DFT results

KHgTlCl6 in P312 by DFT-r2SCAN → unit-cell volume 275.8 Å³, number of atoms in the cell 9
CsSeO₂F in P2₁/m by r²SCAN+rVV10 → unit-cell volume 218.3 Å³, number of formula units Z 2
Zn3V2O8 in Cmce by N12 → unit-cell volume 573.9 Å³, number of atoms in the cell 52
MgZr₂Ir₃ in P4/mmm by DFT-r2SCAN → unit-cell volume 101.5 Å³, number of atoms in the cell 6, volume per atom 16.92 Å³
Ag₂SiSSe₂ in Cmc2₁ by DFT-r2SCAN → unit-cell volume (24 atoms) 559.1 Å³
PdGa₇ in Fm-3m by PET-OMAD-S (machine-learned potential) → unit-cell volume 533.0 Å³, number of formula units Z 4
Sm₅Ge₃C in P6₃/mcm by DFT-r2SCAN → unit-cell volume (18 atoms) 437.2 Å³
ZnSe in P6₃mc by DFT-PBE → unit-cell volume (Z = 10) 471.2 Å³
alpha-AlF₃ in R-3c by DFT (LDA) → unit-cell volume (hexagonal axes) 245.4 Å³, number of atoms in the cell 24
Cd₃In in Pm-3m by DFT-PBEsol → unit-cell volume (Z = 1) 87.98 Å³
mazorite (Ba₃P₂O₈) by DFT-PBEsol → unit-cell volume (hexagonal axes, Z = 3) 561.6 Å³
Ba₂IrCu in R3m by PET-OMAD-S (machine-learned potential) → unit-cell volume (hexagonal axes) 413.9 Å³, number of atoms in the cell 12